Simulation summary

formula	space group	case	functional	maximum power factor divided by relaxation time at room temperature [×10¹⁰ W/(m K² s)]	maximum power factor divided by relaxation time at 600 K [×10¹⁰ W/(m K² s)]	maximum power factor divided by relaxation time at 900 K [×10¹⁰ W/(m K² s)]
Y(SeO3)F	P21/c, no. 14	electrons as charge carriers	HSE06 + spin-orbit coupling	11	23	30